## Sc2Cu2Sr3O5S2 [I4/mmm], hole carriers
HSE06 + SOC results
Seebeck coefficient at 900 K and a carrier concentration of 1e+18 cm⁻³: 717 μV/K
Seebeck coefficient at 900 K and a carrier concentration of 1e+19 cm⁻³: 519 μV/K
Seebeck coefficient at 900 K and a carrier concentration of 1e+20 cm⁻³: 320 μV/K
Seebeck coefficient at 900 K and a carrier concentration of 1e+21 cm⁻³: 128 μV/K

## Cs2PSe5 [P-1], electrons as charge carriers
r²SCAN + SOC results
Seebeck coefficient at 900 K and a carrier concentration of 1e+18 cm⁻³: -677 μV/K
Seebeck coefficient at 900 K and a carrier concentration of 1e+19 cm⁻³: -479 μV/K
Seebeck coefficient at 900 K and a carrier concentration of 1e+20 cm⁻³: -280 μV/K
Seebeck coefficient at 900 K and a carrier concentration of 1e+21 cm⁻³: -78 μV/K

## HfZnO3 [R-3c], electrons as charge carriers
r²SCAN + SOC results
Seebeck coefficient at 900 K and a carrier concentration of 1e+18 cm⁻³: -526 μV/K
Seebeck coefficient at 900 K and a carrier concentration of 1e+19 cm⁻³: -330 μV/K
Seebeck coefficient at 900 K and a carrier concentration of 1e+20 cm⁻³: -150 μV/K

## PdSe6Br2 [P-1], hole carriers
HSE06 + SOC results
Seebeck coefficient at 900 K and a carrier concentration of 1e+18 cm⁻³: 703 μV/K
Seebeck coefficient at 900 K and a carrier concentration of 1e+19 cm⁻³: 506 μV/K
Seebeck coefficient at 900 K and a carrier concentration of 1e+20 cm⁻³: 311 μV/K
Seebeck coefficient at 900 K and a carrier concentration of 1e+21 cm⁻³: 133 μV/K

## AuP [Imma], electrons as charge carriers
HSE06 + SOC results
Seebeck coefficient at 900 K and a carrier concentration of 1e+18 cm⁻³: -527 μV/K
Seebeck coefficient at 900 K and a carrier concentration of 1e+19 cm⁻³: -336 μV/K
Seebeck coefficient at 900 K and a carrier concentration of 1e+20 cm⁻³: -167 μV/K

## Cs3BP2 [C2/c], electrons as charge carriers
r²SCAN + SOC results
Seebeck coefficient at 900 K and a carrier concentration of 1e+18 cm⁻³: -682 μV/K
Seebeck coefficient at 900 K and a carrier concentration of 1e+19 cm⁻³: -484 μV/K
Seebeck coefficient at 900 K and a carrier concentration of 1e+20 cm⁻³: -289 μV/K
Seebeck coefficient at 900 K and a carrier concentration of 1e+21 cm⁻³: -110 μV/K

## Ga2MgTeO6 [C2/c], hole carriers
HSE06 + SOC results
Seebeck coefficient at 900 K and a carrier concentration of 1e+18 cm⁻³: 829 μV/K
Seebeck coefficient at 900 K and a carrier concentration of 1e+19 cm⁻³: 631 μV/K
Seebeck coefficient at 900 K and a carrier concentration of 1e+20 cm⁻³: 432 μV/K
Seebeck coefficient at 900 K and a carrier concentration of 1e+21 cm⁻³: 231 μV/K

## SrCa2BN3 [P4/mmm], holes
r²SCAN + SOC results
remark: The undoped crystal's own electrons and holes change the coefficient by 10 μV/K or more up to 10¹⁹ per cm³ at 600 K and up to 10¹⁹ at 900 K, and the second set's often at heavier doping and lower temperature too. Those values, of which some even have their sign reversed, hang on the gap, and on giving electrons and holes the same relaxation time. r2SCAN usually makes a gap too narrow. HSE06 gives these bands a gap of 0.87 eV
Seebeck coefficient at 900 K and a carrier concentration of 1e+18 cm⁻³: -44 μV/K
Seebeck coefficient at 900 K and a carrier concentration of 1e+19 cm⁻³: 216 μV/K
Seebeck coefficient at 900 K and a carrier concentration of 1e+20 cm⁻³: 291 μV/K
Seebeck coefficient at 900 K and a carrier concentration of 1e+21 cm⁻³: 112 μV/K

## CuGePS [R3m], electrons
HSE06 + SOC results
Seebeck coefficient at 900 K and a carrier concentration of 1e+18 cm⁻³: -264 μV/K
Seebeck coefficient at 900 K and a carrier concentration of 1e+19 cm⁻³: -402 μV/K
Seebeck coefficient at 900 K and a carrier concentration of 1e+20 cm⁻³: -241 μV/K
Seebeck coefficient at 900 K and a carrier concentration of 1e+21 cm⁻³: -101 μV/K

## potassium diselenide (K2Se2) [P-62m], hole carriers
r²SCAN + SOC results
remark: The undoped crystal's own electrons and holes change the coefficient by 10 μV/K or more up to 10¹⁹ per cm³ at 900 K, and the second set's often at heavier doping and lower temperature too. Those values, of which some even have their sign reversed, hang on the gap, and on giving electrons and holes the same relaxation time. r2SCAN usually makes a gap too narrow. HSE06 gives these bands a gap of 1.54 eV
Seebeck coefficient at 900 K and a carrier concentration of 1e+18 cm⁻³: -192 μV/K
Seebeck coefficient at 900 K and a carrier concentration of 1e+19 cm⁻³: 495 μV/K
Seebeck coefficient at 900 K and a carrier concentration of 1e+20 cm⁻³: 345 μV/K
Seebeck coefficient at 900 K and a carrier concentration of 1e+21 cm⁻³: 172 μV/K

## BaPbF6 [R-3], electrons
r²SCAN + SOC results
Seebeck coefficient at 900 K and a carrier concentration of 1e+18 cm⁻³: -614 μV/K
Seebeck coefficient at 900 K and a carrier concentration of 1e+19 cm⁻³: -416 μV/K
Seebeck coefficient at 900 K and a carrier concentration of 1e+20 cm⁻³: -226 μV/K
Seebeck coefficient at 900 K and a carrier concentration of 1e+21 cm⁻³: -74 μV/K

## Al2Ba3S6 [C2/c], electrons as charge carriers
HSE06 + SOC results
Seebeck coefficient at 900 K and a carrier concentration of 1e+18 cm⁻³: -724 μV/K
Seebeck coefficient at 900 K and a carrier concentration of 1e+19 cm⁻³: -526 μV/K
Seebeck coefficient at 900 K and a carrier concentration of 1e+20 cm⁻³: -328 μV/K
Seebeck coefficient at 900 K and a carrier concentration of 1e+21 cm⁻³: -138 μV/K